Simulation summary

At the r²SCAN level, ordered Hf0.5Ti1.5Sb (Pmc2_1) shows a distance between the nearest titanium and antimony atoms of 2.71 Å and a distance between the nearest hafnium and antimony atoms of 2.88 Å.
At the r²SCAN level, TaAlB (Cmcm) shows a NN B–B separation of 1.80 Å, a distance between the nearest tantalum and boron atoms of 2.41 Å and a distance between the nearest aluminum and boron atoms of 2.47 Å.
According to r²SCAN, SrY2Si3O10 (P2_1/m) has a distance between the nearest silicon and oxygen atoms of 1.61 Å, a distance between the nearest yttrium and oxygen atoms of 2.21 Å and a distance between the nearest strontium and oxygen atoms of 2.51 Å.
According to r²SCAN+U+rVV10, CsMgVI6 (C2) has a distance between the nearest vanadium and iodine atoms of 2.76 Å, a distance between the nearest magnesium and iodine atoms of 2.89 Å and a distance between the nearest cesium and iodine atoms of 3.77 Å.